Calculated properties

| Compound | Symmetry | System | Functional | Remark | Calculated Kane energy parameter of the lowest vertical band-to-band transition [eV] |
|---|---|---|---|---|---|
| orthorhombic Ca2TmNbO6 | No. 44 | gap: HSE06, wavelength: 193, thickness: 500 | r²SCAN | 4f levels left out | 0.01 |
| tetragonal Ga2GeTe | No. 122 | gap: HSE06, wavelength: 589, thickness: 500 | r²SCAN | - | 11.26 |